Calculated properties

Formula	Space group	System	Theory	Remark	Result
Fe2ZnPb3Ag6S12(103)	I-4, tetragonal	-	DFT-r2SCAN	-	surface energy γ 0.37 J m⁻²
Ni3CoSi4	R3, rhombohedral	+3% equibiaxial strain in (11-20)	BEEF-vdW	-	near-Fermi-level density of states (DOS, window half-width ≈ 0.2 eV) 0.325 states/eV per atom
beta-Si3N4	P63/m	C on N's site next to Mg on Si's site	DFT-r2SCAN	C_N–Mg_Si can rearrange into a lower defect	(2+/+) defect level above the top of the valence band -0.44 eV; (+/0) defect level above the top of the valence band -0.04 eV; (0/-) defect level above the top of the valence band 1.06 eV; (-/2-) defect level above the top of the valence band 1.88 eV; (2-/3-) defect level above the top of the valence band 2.87 eV
Cu2Li2NaO4	C2/m, monoclinic	-	DFT-r2SCAN	-	heat of formation -1.38 eV per atom
F-43m ZnSe(110) on Fd-3m La2Hf2O7(110)	-	-	r2SCAN+rVV10 with HSE06 band edges	-	E_v(film) - E_v(substrate) 2.09 eV; E_c(film) - E_c(substrate) -1.47 eV
AgMg4As3O12	I-42d, tetragonal	-	DFT-HSE06	-	theoretical VBM–CBM gap 3.93 eV
Zn2Ag5Mg5	C2/m, monoclinic	neutral vacant silver site (13-fold site), 36-atom host supercell, chemical potentials taken from the elemental phases	PET-MAD-S 1.6 (machine-learned potential)	-	formation enthalpy 0.74 eV
AgSr2SbO6	P21/c, monoclinic	-	DFT-r2SCAN	-	electric field gradient V_zz at Ag -2.74 ×10²¹ V/m²; Ag quadrupolar asymmetry parameter η_Q 0.17; electric field gradient V_zz at Sr -6.57 ×10²¹ V/m²; Sr quadrupolar asymmetry parameter η_Q 0.82; magnitude of e²qQ/h at the Sr site 48.5 MHz; maximum strontium nuclear quadrupole resonance (NQR) frequency 7.62 MHz
CuBO4H4Cl	P4/n, tetragonal	-	r2SCAN+U	-	magnitude of e²qQ/h at the H site 0.258 MHz; maximum hydrogen nuclear quadrupole resonance (NQR) frequency 0.201 MHz; electric field gradient V_zz at B -0.065 ×10²¹ V/m²; B quadrupolar asymmetry parameter η_Q 0.04; magnitude of e²qQ/h at the B site 0.064 MHz; maximum boron nuclear quadrupole resonance (NQR) frequency 0.032 MHz
Rb3H6TeO6Cl3	R-3c, rhombohedral	-	DFT-r2SCAN	-	shear modulus 8.0 GPa; elastic modulus (E) 20.9 GPa; Poisson's ratio σ 0.31; D_calc 3.03 g cm⁻³; bulk modulus 17.4 GPa; elastic anisotropy (universal index) 0.70
CuRb2Br3	Pnma, orthorhombic	-	r2SCAN+rVV10	-	square root of the per-axis mean-square displacement (MSD) of Rb at 0 K 0.055 angstrom; square root of the per-axis mean-square displacement (MSD) of Cu at 0 K 0.061 angstrom; square root of the per-axis mean-square displacement (MSD) of Br at 0 K 0.053 angstrom
InCu2Ba	R-3m, rhombohedral	-	DFT-r2SCAN	-	5p orbital population per Ba atom (occupied states) 6.0; normalized first moment of the occupied Ba 5p projected density of states about E_F -14.09 eV; 3d orbital population per Cu atom (occupied states) 9.8; normalized first moment of the occupied Cu 3d projected density of states about E_F -2.98 eV; 5s orbital population per In atom (occupied states) 1.4; normalized first moment of the occupied In 5s projected density of states about E_F -5.94 eV
Bi2O2Se	I4/mmm	+0.75% shear strain between [001] and [100]	DFT-HSE06	-	mean nearest-neighbour distance 2.493 angstrom; shortest Se–neighbor distance in the first coordination shell 3.265 angstrom; distance from selenium to the furthest atom in its first coordination sphere 3.876 angstrom
SnVTiC	P-3m1, trigonal	-	DFT-r2SCAN	-	5p orbital population per Sn atom (occupied states) 2.8; normalized first moment of the occupied Sn 5p projected density of states about E_F -3.78 eV; 2p orbital population per C atom (occupied states) 3.4; normalized first moment of the occupied C 2p projected density of states about E_F -4.14 eV
InY3O	Ama2, orthorhombic	-	r2SCAN+rVV10	-	CIELAB lightness L* 76; CIELAB a* -1; b* 7; C* (CIELAB color) 7
Co7Ti3	C2/m, monoclinic	-	DFT-PBEsol	-	heat of formation -0.30 eV per atom
Ga3Pt4MgY2	P-4m2, tetragonal	-	DFT-r2SCAN	-	Fermi-level DOS including spin-orbit effects 0.39 per eV per atom
IrCuK2H6	P-3m1, trigonal	+0.5% equibiaxial strain in (0001)	vdW-DF-cx	-	frequency of the lowest Γ-point optical mode (negative values denote imaginary frequencies) -31.85 cm-1
Zr2Mn3Ir	R-3m	-	DFT-r2SCAN	-	B_0 128 GPa
Hg2AgBSe4	I-4, tetragonal	holes	r2SCAN + spin-orbit coupling	The undoped crystal's own electrons and holes change the coefficient by 10 μV/K or more up to 10¹⁸ per cm³ at 300 K, up to 10¹⁹ at 600 K and up to 10²⁰ at 900 K, and the second set's often at heavier doping and lower temperature too. Those values, of which some even have their sign reversed, hang on the gap, and on giving electrons and holes the same relaxation time. r2SCAN usually makes a gap too narrow. HSE06 gives these bands a gap of 0.59 eV	Seebeck coefficient at 900 K and a carrier concentration of 1e+18 cm⁻³ -78 uV/K; Seebeck coefficient at 900 K and a carrier concentration of 1e+19 cm⁻³ -16 uV/K; Seebeck coefficient at 900 K and a carrier concentration of 1e+20 cm⁻³ 278 uV/K; Seebeck coefficient at 900 K and a carrier concentration of 1e+21 cm⁻³ 170 uV/K
amorphous Hf74Si26 oxide	-	-	r2SCAN+rVV10	a learned potential made the glass	material density 7.425 g cm⁻³; elastic modulus (E) 124.220 GPa; average cation coordination 5.719; average bond distance 2.012 angstrom; E_form -3.501 eV per atom
ordered ZnSe0.5S0.5	R3m, rhombohedral	vacant sulfur site	DFT-HSE06	further charges may be stable	(2+/0) defect level above the top of the valence band 1.35 eV; (2+/0) defect level below the bottom of the conduction band 1.26 eV; (0/2-) defect level above the top of the valence band 2.42 eV; (0/2-) defect level below the bottom of the conduction band 0.19 eV
Ca5PbTe6	C2/m	-	r2SCAN+rVV10	-	electric field gradient V_zz at Pb 0.38 ×10²¹ V/m²; Pb quadrupolar asymmetry parameter η_Q 0.27
Li2Cu3Se4O14	C2/c, monoclinic	-	DFT-r2SCAN	-	electron effective mass m* along a direction tilted 3° from the reciprocal axis a* 18 mₑ; electron effective mass along b 24 mₑ
foordite (tin niobate)	-	vacant oxygen site, 8f site at (0.07, 0.08, 0.59)	DD-RSH-CAM	further charges may be stable	(2+/+) defect level above the top of the valence band 1.83 eV; (2+/+) defect level below the bottom of the conduction band 1.00 eV; (+/0) defect level above the top of the valence band 2.22 eV; (+/0) defect level below the bottom of the conduction band 0.61 eV
Ti2AcNaO6	Imm2, orthorhombic	-	DFT-r2SCAN	-	6d orbital population per Ac atom (occupied states) 1.1; barycentre of the filled part of the Ac 6d band referenced to the valence band edge E_v -2.94 eV; 5f orbital population per Ac atom (occupied states) 0.4; barycentre of the filled part of the Ac 5f band referenced to the valence band edge E_v -2.29 eV; 3d orbital population per Ti atom (occupied states) 1.9; barycentre of the filled part of the Ti 3d band referenced to the valence band edge E_v -3.29 eV
AlGaFe	I4mm, tetragonal	-	DFT-r2SCAN	-	magnetization M 0.00 Bohr magnetons per atom
PdRuLa2C	P4/mmm, tetragonal	-	DFT-r2SCAN	-	ε_2^inter(3 eV) 8.8; ε_2^inter(5 eV) 6.9
V4CAs3	P63/mmc, hexagonal	-	DFT-PBEsol	-	shear modulus 120 GPa; elastic modulus (E) 298 GPa
Cr2WV	P4/mmm, tetragonal	molybdenum-on-tungsten substitution, sublattice concentration 1/8	DFT-r2SCAN	-	lattice constant a 4.181 angstrom; c 2.964 angstrom; average nearest-neighbor distance at the 8-coordinate dopant site 2.558 angstrom; relative change in volume per atom -0.078 %
ScLi5Cl8	Cmmm, orthorhombic	-	DFT-r2SCAN	-	electron effective mass along b 4.1 mₑ; electron effective mass along [100] 6.7 mₑ
lanthanum lutetium oxide (LaLuO3)	P3m1, trigonal	[11-20] axis strained uniaxially by +1.5%	DFT-PBEsol	without LO-TO splitting	highest optical phonon frequency at Γ 517 cm-1